First-principles data

Q: What does r²SCAN give for NaNiTiS4 (Cm) (at 2.5 GPa)?
A: The density of states within about 0.2 eV of the Fermi level is 0.592 states/eV per atom.

Task: estimate the r²SCAN result for Mo3IrB3 (Cmcm).
Answer: electrons per atom (filled shells, Mo 4d) 5.1, band centre from the Fermi level (filled shells, Mo 4d) -3.45 eV, electrons per atom (filled shells, Ir 5d) 7.8, band centre from the Fermi level (filled shells, Ir 5d) -4.20 eV, electrons per atom (filled shells, B 2p) 2.5 and band centre from the Fermi level (filled shells, B 2p) -5.22 eV

Q: What does r²SCAN give for Sc2Pt4GaGe (Amm2)?
A: The unscreened plasma energy of free electrons is 3.50 eV, the least unscreened plasma energy over polarisations is 2.54 eV, the lowest plasmon is 13.79 eV, the sunlight absorbed by an opaque piece is 49 %, the daylight through a 10 nm film is 23 % and the width of hyperbolic range is 0.00 eV.

Task: estimate the r²SCAN result for monoclinic CuHf3Si3 (C2/m).
Answer: density 10.07 g/cm³, energy above competing phases 9 meV/atom, cohesive energy 6.05 eV/atom and states at Fermi level 0.33 per eV per atom

Q: What does r²SCAN with spin–orbit coupling give for p-type conduction in theta-Al2O3?
A: The Seebeck coefficient at 300 K (doping 1e+18 per cm³) is 667 μV/K, the Seebeck coefficient at 300 K (doping 1e+19 per cm³) is 468 μV/K, the Seebeck coefficient at 300 K (doping 1e+20 per cm³) is 272 μV/K and the Seebeck coefficient at 300 K (doping 1e+21 per cm³) is 99 μV/K.

Task: estimate the r²SCAN+rVV10 result for hexagonal Au6Rb4S5 (P-62c).
Answer: electron density of states mass 0.35 m_e, effective density of conduction states at 300 K 5.2e+18 per cm³, distance to the next conduction band 1.32 eV, hole mass 3.9 m_e, hole density of states mass 6.3 m_e and effective density of valence states at 300 K 4e+20 per cm³

Q: What does HSE give for rhombohedral In2AgNaSe4 (R3m)?
A: The computed least direct gap is 1.27 eV.

Q: What does evGW@r²SCAN give for tetragonal GaHg2AgS4 (I-42m)?
A: The computed band gap is 0.98 eV.

Q: What does r²SCAN give for hexagonal Sn2InFe3 (P6/mmm)?
A: The energy of formation is 0.05 eV/atom.

Task: estimate the r²SCAN+rVV10 result for Fm-3m Ir(110) on R-3m B6P(01-12).
Answer: shortest distance across 2.00 Å and interface dipole 0.269 eV

Task: estimate the MACE-MPA-0 (machine-learned potential) result for rhombohedral NiCoLa2O6 (R-3).
Answer: volume 11.9 Å³/atom

Q: What does r²SCAN give for monoclinic In3K2CsBr6 (C2/m)?
A: The r2SCAN gap without the coupling is 2.68 eV.

Task: estimate the r²SCAN+rVV10 result for orthorhombic CsSeCN (Pnma).
Answer: elastic constant (C44) 4.2 GPa, elastic constant (C55) 10.0 GPa and elastic constant (C66) 4.5 GPa

Task: estimate the r²SCAN result for monoclinic NaSbP2S6 (P2_1/c).
Answer: hole mass (along b) 1.6 m_e, hole mass (at 9° from the normal to the ab plane) 2.5 m_e and hole mass (at 9° from a) 3.8 m_e

Q: What does r²SCAN give for monoclinic PtBiSr2O6 (C2/m)?
A: The quadrupole coupling size (Bi) is 435 MHz and the highest NQR line (Bi) is 72.5 MHz.

Q: What does GGA-PBEsol give for the beta-KBH4(001) surface (16.3 Å thick film)?
A: The surface ionization energy is 6.61 eV.

Task: estimate the r²SCAN+rVV10 result for tetragonal BiLaCa2N (P4/mmm).
Answer: mean Bader charge (Ca) 1.33 e, mean Bader charge (La) 1.36 e, mean Bader charge (Bi) -2.05 e and mean Bader charge (N) -1.97 e

Q: What does mBEEF give for cubic TaFeBa2O6 (Fm-3m) (P4/mmm site ordering, fraction of unlike pairs = 100%) (remark: not the ground state)?
A: The largest spin moment on one atom is 4.140 μB.

Task: estimate the HSE result for substitutional Cl on the S site in beta-LaS2 (Wyckoff 8d, x = 0.13, y = 0.57, z = 0.24).
Answer: transition level above valence band (+1/0) 1.29 eV and transition level below conduction band (+1/0) 0.02 eV

Task: estimate the r²SCAN+rVV10 result for the orthorhombic PNF2(110) surface (Cmc2_1).
Answer: surface energy 0.11 J/m2

Q: What does r²SCAN give for rhombohedral Os3NiSc2 (R-3m)?
A: The resistivity times mean free path along worst axis is 40.7 ×10⁻¹⁶ Ω m².

Task: estimate the HSE result for AgAuAl2 (Pm) (3 + 3 superlattice).
Answer: density of states within about 0.4 eV of the Fermi level 0.188 states/eV per atom

Q: What does r²SCAN give for SrAg2Al10 (Fmmm)?
A: The shear modulus is 34.1 GPa, the Young's modulus is 89.0 GPa, the Poisson ratio is 0.31, the density is 4.03 g/cm³, the hydrostatic bulk modulus is 76.3 GPa and the universal anisotropy index is 0.27.

Task: estimate the r²SCAN result for monoclinic IrCuCa3O6 (C2/c) (300 K).
Answer: median speed (heat carriers along the best direction) 2.4 km/s and median lifetime (heat carriers along the best direction) 5.3 ps

Q: What does B3LYP give for monoclinic MnCoNiLi3O6 (C2)?
A: The computed least direct gap is 3.74 eV.

Q: What does r²SCAN give for the monoclinic FeHC5O4(11-1) surface (C2/m) (outermost layer O, subsurface FeHC)?
A: The work function is 5.42 eV.

Task: estimate the r²SCAN+rVV10 result for a rhombohedral Ga2O3(0001)/cubic Rb2Se(111) junction.
Answer: work of separation 0.809 J/m², shortest distance across 2.61 Å and interface dipole 2.95 eV

Q: What does r²SCAN give for trigonal WAl2O6 (P-31m)?
A: The mean longitudinal polar phonon is 100 meV.

Q: What does r²SCAN give for hexagonal NiBaNaH3 (P6_3/mmc)?
A: The volume is 14.4 Å³/atom.

Task: estimate the r²SCAN with HSE06 band edges result for substitutional F on the O site in hexagonal BaGeSi3O9 (P-6c2) (Wyckoff 12l, (x, y, z) = (0.1, 0.43, 0.11), allowed chemical potentials minimizing the defect's ΔH_f).
Answer: formation energy with Fermi level in mid gap 0.99 eV

Q: What does r²SCAN+U give for CuCo(PO4)2 (P21/m)?
A: The nearest neighbours (P–O) is 1.50 Å, the nearest neighbours (Cu–O) is 1.80 Å and the nearest neighbours (Co–O) is 1.90 Å.

Q: What does GGA-PBEsol give for trigonal ZnFeBaF6 (P312) (remark: doubtful: the result may have an error that comes from the set-up or the analysis)?
A: The lowest optical phonon at the zone centre (negative if imaginary) is -594.0 cm⁻¹.